First-principles data

- BiCoS2 [R-3m]: DFT (r2SCAN) bare conduction-electron plasma energy E_p 5.15 eV, lowest of the three principal unscreened plasma energies 1.21 eV, energy of the lowest-lying plasmon 19.68 eV, onset of interband transitions 0.41 eV, total solar absorptance of an opaque surface 44 %, visible light transmission (VLT) through a 10 nm film 27 %
- CaZrV2O8 [I-4m2], free carriers (electrons): HSE06 + spin-orbit coupling 900 K Seebeck coefficient when doped to 1e+18 carriers per cubic centimeter -630 μV/K, 900 K Seebeck coefficient when doped to 1e+19 carriers per cubic centimeter -432 μV/K, 900 K Seebeck coefficient when doped to 1e+20 carriers per cubic centimeter -240 μV/K, 900 K Seebeck coefficient when doped to 1e+21 carriers per cubic centimeter -85 μV/K